{"formula": "CrGeTe6", "sg": "C2/m", "xc": "r2SCAN+rVV10", "mean Bader basin volume V_Bader of Cr [Å3]": 12.4, "mean Bader basin volume V_Bader of Ge [Å3]": 19.3, "mean Bader basin volume V_Bader of Te [Å3]": 34.3}
{"formula": "Sr3(BO3)2 (strontium orthoborate)", "sg": "Pnnm, #58", "xc": "HSE", "calculated direct band gap [eV]": 5.30, "calculated energy gap including spin-orbit interaction [eV]": 5.30}